DFT (r2SCAN) gives Cd2Sn2Bi3Sb (space group C2) a conventional cell volume of 597.4 Å³ and a number of formula units Z of 2. r2SCAN+rVV10 gives Cu2HgO4 (space group P42/mmc) a conventional cell volume (Z = 2) of 183.1 Å³. DFT-PBEsol gives Ca4SiGe3 (space group Cm) a conventional cell volume of 379.9 Å³ and a number of formula units Z of 2. PET-OMat-S (machine-learned potential) predicts that Ta4NbMo5 (space group P4/mmm) has a conventional cell volume of 168.6 Å³ and a number of atoms in the cell of 10. DFT-PBE predicts that Zr2V3Co (space group P63/mmc) has a conventional cell volume of 191.3 Å³ and a number of formula units Z of 2. DFT (r2SCAN) predicts that CsBC2O6 (space group I-42d) has a conventional cell volume (Z = 4) of 599.2 Å³ and a volume per atom of 14.98 Å³. DFT-PBEsol gives In2AsP (space group P4/mmm) a conventional cell volume of 85.58 Å³ and a number of formula units Z of 1. DFT-PBEsol gives Sr2CaAl (space group P4mm) a conventional cell volume (Z = 1) of 150.7 Å³. PET-OMat-S (machine-learned potential) predicts that Ni8Au3 (space group C2/m) has a conventional cell volume (22 atoms) of 280.4 Å³ and a volume per atom of 12.75 Å³. DFT-PBEsol gives Cs4La4Bi4SeS (space group Cmmm) (remark: doubtful: it relaxed to a cell whose proportions differ from the given one's by over 8%) a conventional cell volume of 1211 Å³ and a number of formula units Z of 2. DFT (LDA) gives A15 W3Si (space group Pm-3n) a conventional cell volume (Z = 2) of 115.2 Å³. DFT (r2SCAN) gives Bi6TaO12 (space group R-3) a conventional cell volume (hexagonal axes) of 874.4 Å³ and a number of formula units Z of 3. SevenNet-0 (machine-learned potential) gives MgTi3Fe4 (space group R-3m) a conventional cell volume (hexagonal axes, Z = 3) of 316.4 Å³. OFR2 predicts that IrCu3Ag2 (space group P-3m1) has a conventional cell volume (Z = 1) of 82.43 Å³. DFT (r2SCAN) gives TaAu2Cu (space group P4/mmm) a conventional cell volume (Z = 1) of 63.61 Å³ and a volume per atom of 15.90 Å³. DFT (r2SCAN) predicts that CoNi7 (space group Fm-3m) has a conventional cell volume (Z = 4) of 338.2 Å³. PET-OMAD-S (machine-learned potential) predicts that Ga3Al2As4Sb (space group Cm) has a conventional cell volume of 478.0 Å³ and a number of formula units Z of 2. DFT (r2SCAN) gives Ta2V3Mn (space group P63/mmc) a conventional cell volume (Z = 2) of 173.3 Å³. DFT (r2SCAN) predicts that Ca3Mg3Ga8 (space group Immm) has a conventional cell volume (28 atoms) of 575.4 Å³. PET-MAD-S 1.6+D3(BJ) (machine-learned potential) gives SrPbTi2O6 (space group I4mm) (remark: doubtful: it relaxed to a cell whose proportions differ from the given one's by over 8%) a conventional cell volume of 241.6 Å³, a number of atoms in the cell of 20 and a volume per atom of 12.08 Å³. r2SCAN+rVV10 predicts that ZrRuF8 (space group Cmmm) has a conventional cell volume of 251.6 Å³ and a number of atoms in the cell of 20. PET-OMat-S (machine-learned potential) gives Ba4MgTe5 (space group I4/mmm) a conventional cell volume of 833.1 Å³ and a number of formula units Z of 2. DFT (r2SCAN) gives Sr3YScAs4 (space group Cmc21) a conventional cell volume (Z = 12) of 3147 Å³ and a volume per atom of 29.14 Å³. SevenNet-l3i5+D3(BJ) (machine-learned potential) predicts that BiAlO3 (space group Amm2) has a conventional cell volume (Z = 2) of 110.7 Å³.